First-principles data

Calculations on rhombohedral Ca2Pt3O8 (space group R-3m, #166) (temperature: 300, mass of: Pt, mass: 75.0) with Boltzmann equation in PET-MAD, on a structure that the potential relaxed and DFT didn't, with Pt's mass set to 75 yield a relative coherence contribution to the lattice thermal conductivity at 300 K (BTE, machine-learned potential, mass of one element modified) of 2.00 %, a four-phonon scattering fraction for heat-carrying phonons at 300 K (BTE, MLIP, one element's mass changed) of 4.0 %, a phonon MFP at 50% κL accumulation at 300 K from the MLIP-based BTE with the atomic mass of one element modified of 70.1 nm, an a-axis lattice thermal conductivity at 300 K (BTE, machine-learned potential, atomic mass of one element modified) of 27.08 W/m-K, a κph,b (300 K, BTE with an ML potential, modified mass for one atomic species) of 27.08 W/m-K and a lattice thermal conductivity along the c axis at 300 K (BTE, machine-learning potential) with the atomic mass of one element changed of 14.79 W/m-K.
With Boltzmann equation in PET-MAD, on a structure that the potential relaxed and DFT didn't, with Al's mass set to 58.9, we obtain for GaAlO3 (space group C2/m) (temperature: 300, mass of: Al, mass: 58.9) a relative coherence contribution to the lattice thermal conductivity at 300 K (BTE, machine-learned potential, mass of one element modified) of 1.34 %, a four-phonon scattering fraction for heat-carrying phonons at 300 K (BTE, MLIP, one element's mass changed) of 4.0 %, a phonon MFP at 50% κL accumulation at 300 K from the MLIP-based BTE with the atomic mass of one element modified of 67.5 nm, an a-axis lattice thermal conductivity at 300 K (BTE, machine-learned potential, atomic mass of one element modified) of 17.74 W/m-K, a κph,b (300 K, BTE with an ML potential, modified mass for one atomic species) of 27.52 W/m-K and a lattice thermal conductivity along the c axis at 300 K (BTE, machine-learning potential) with the atomic mass of one element changed of 21.74 W/m-K.